Simulation summary

formula, symmetry, case, method, mean surface energy [J/m²], mean tensile surface stress averaged over directions [N/m]
CaLaMgZn (001) surface, "P4mm, No. 99", "Ca termination above Zn and, on the other side, Mg termination above La", DFT-r2SCAN, 0.64, 0.7
Ba2MnIr3O12 (10-11) surface, "R-3m, No. 166", "O termination above 2 O and, on the other side, 3 O termination above MnIr2", DFT-r2SCAN, 1.01, -0.1
Ba3Nb6Si4O26 (11-20) surface, "P-62m, No. 189", "O termination above 2 Nb and, on the other side, 2 O termination above 2 O and Nb4O6", DFT-r2SCAN, 1.44, 0.4
BaAg5 (10-11) surface, "P6/mmm, No. 191", "Ag termination above Ag and BaAg2 and, on the other side, Ag termination above BaAg2", DFT-r2SCAN, 0.78, 0.7
LiGe, I41/a, "(101) surface, ending in Ge over 2 Li and, on the other side, ending in Li over Li, Ge and Ge", DFT-r2SCAN, 0.67, 0.6
Ge4TeSe3 (110) surface, "Pmn21, No. 31", "GeSe termination above Ge and, on the other side, Se termination above Ge", r²SCAN+rVV10, 0.31, 0.2
Sc2Rh5AlB2 (210) surface, "P4/mbm, No. 127", "Sc termination above 2 Rh (out of Rh3Al) and Sc and, on the other side, Sc termination above RhAl (out of Rh3Al) and Sc", DFT-r2SCAN, 2.46, 1.8
Ca3Pt7Al2 (10-11) surface, "R-3m, No. 166", "Ca termination above Pt and, on the other side, Pt termination above Ca", DFT-r2SCAN, 1.48, 1.2
Ni3Cu (10-11) surface, "P-6m2, No. 187", "half a layer of Ni termination above Ni and Ni and, on the other side, half a layer of Ni termination above Cu", DFT-r2SCAN, 2.16, 1.8
Mn4GaAlC2 (10-11) surface, "P-6m2, No. 187", "Ga termination above Mn and C and, on the other side, Mn termination above C", DFT-r2SCAN, 1.69, 1.2
antiperovskite La3InC (111) surface, -, "La3In termination above C and, on the other side, C termination above La3In", DFT-r2SCAN, 0.93, 1.0
yttrium tetraboride (110) surface, "P4/mbm, No. 127", "Y2B2 termination above B and, on the other side, B termination above 2 B", DFT-r2SCAN, 2.62, 0.1